Formula, Symmetry, Theory, Result
Cu8CaSb4, I4/m, r²SCAN, conventional cell volume 467.5 Å³; number of formula units Z 2; volume per atom 17.98 Å³
CdMg3TeS3, R3m, DFT-LDA, conventional cell volume (hexagonal axes) 601.0 Å³; number of formula units Z 3; volume per atom 25.04 Å³
2H-AlAuO2, P6_3/mmc, GGA-PBE, conventional cell volume (8 atoms) 91.63 Å³
SrPbHfTiO6, I-4, DFT-LDA, conventional cell volume 248.3 Å³; number of atoms in the cell 20
B-ditantalum pentoxide, -, r²SCAN+U, conventional cell volume 335.4 Å³; number of formula units Z 4; volume per atom 11.98 Å³
Cr3CAs, I4/mcm, r²SCAN, conventional cell volume (Z = 4) 238.4 Å³
Cd4ZnSSe4, Imm2, r²SCAN, conventional cell volume 537.8 Å³; number of atoms in the cell 20
Hf3Rh2Cu, P4/mmm, OFR2, conventional cell volume (6 atoms) 100.2 Å³